First-principles data

HISS gives monoclinic TaNbW2C2 in Pm, monoclinic a calculated energy gap of 0.0 eV.
hybrid DFT (HSE06) gives RbTlCu2Cl4 in I222 a calculated energy gap of 4.0 eV.
hybrid DFT (HSE06) gives cubic SrLaAlTiO6 in F-43m, cubic a calculated energy gap of 4.5 eV.
DFT (LDA) gives tetragonal CoNi2Pd in P4/mmm, tetragonal a calculated energy gap of 0.0 eV.
hybrid DFT (HSE06) gives monoclinic ThHfN2Te in P2_1/m, monoclinic a calculated energy gap of 2.0 eV.
HISS predicts that orthorhombic MgPd5 in Cmmm, orthorhombic has a calculated energy gap of 0.0 eV.
HSE06+D3 gives triclinic C10H4N2S2 in P-1, triclinic ((010) biaxial strain, ε = +0.5%) a calculated energy gap of 2.7 eV.
LAK predicts that trigonal BAl3N2P2 in P3m1, trigonal has a calculated energy gap of 0.0 eV.
BLYP predicts that orthorhombic FeMn2Pt2Ni4 in Immm, orthorhombic (remark: not the ground state) has a calculated energy gap of 0.0 eV.
hybrid DFT (HSE06) gives SrAg2GaAl in Imm2 a calculated energy gap of 0.0 eV.
DFT (r2SCAN) predicts that orthorhombic ScTa2C3 in Immm, orthorhombic has a calculated energy gap of 0.0 eV.
DFT (r2SCAN) gives tetragonal LiSc3O4 in I4/mmm, tetragonal a calculated energy gap of 0.0 eV.
N12-SX gives monoclinic In3Y2SbTe6 in Cm, monoclinic a calculated energy gap of 0.9 eV.
DD-RSH-CAM predicts that monoclinic Na2CdGeSe2S2 in C2, monoclinic has a calculated energy gap of 3.3 eV.
r2SCAN+rVV10 gives orthorhombic Ba(OH)At in Pnma, orthorhombic a calculated energy gap of 3.8 eV.
r2SCAN+D3(BJ) predicts that orthorhombic N3Cl (chlorine azide) in Cmc2_1, orthorhombic (pressurized to 2 GPa) has a calculated energy gap of 2.3 eV.
hybrid DFT (HSE06) predicts that La2Fe2O5S2 in C2/m has a calculated energy gap of 2.9 eV.
GW (G0W0@r2SCAN) gives monoclinic GaBr2 (digallium tetrabromide) in C2/m, monoclinic (pressurized to 1.5 GPa) a calculated energy gap of 4.3 eV.
r2SCAN+rVV10 predicts that rhombohedral Tl3U3PuTe8 in R-3m, rhombohedral has a calculated energy gap of 0.0 eV.
hybrid DFT (HSE06) predicts that monoclinic Sr2BiRhO6 in C2/m, monoclinic has a calculated energy gap of 1.0 eV.
rev-vdW-DF2 predicts that BaZnSb2 in P4/nmm (+1.6% biaxial strain in the (001) plane) has a calculated energy gap of 0.0 eV.
hybrid DFT (HSE06) predicts that orthorhombic Sr4AlGa5 in Amm2, orthorhombic has a calculated energy gap of 0.0 eV.
DFT (r2SCAN) gives tetragonal MgInGaS4 in P4_122, tetragonal a calculated energy gap of 1.5 eV.
hybrid DFT (HSE06) gives orthorhombic RbTlTiO3 in Cmcm, orthorhombic a calculated energy gap of 4.2 eV.